DFT results

Calculations on Ag8Au2Sn in C2/m with r2SCAN yield a mean Bader basin volume (Ag) of 17.1 Å³, a mean Bader basin volume (Au) of 19.8 Å³ and a mean Bader basin volume (Sn) of 20.1 Å³.
Calculations on the titanium vanadium gallium carbide Ti4V2Ga3C3 in C2/c with r2SCAN yield a mean Bader basin volume (Ti) of 9.5 Å³, a mean Bader basin volume (V) of 9.8 Å³, a mean Bader basin volume (Ga) of 20.3 Å³ and a mean Bader basin volume (C) of 12.1 Å³.
With r2SCAN+U+rVV10, we obtain for the cesium yttrium cobalt bromide CsYCoBr6 in C2 a mean Bader basin volume (Cs) of 39.5 Å³, a mean Bader basin volume (Y) of 14.7 Å³, a mean Bader basin volume (Co) of 11.7 Å³ and a mean Bader basin volume (Br) of 39.3 Å³.
With r2SCAN, we obtain for the indium titanium selenide In2Ti3Se6 in P-1 a mean Bader basin volume (In) of 26.9 Å³, a mean Bader basin volume (Ti) of 10.3 Å³ and a mean Bader basin volume (Se) of 30.0 Å³.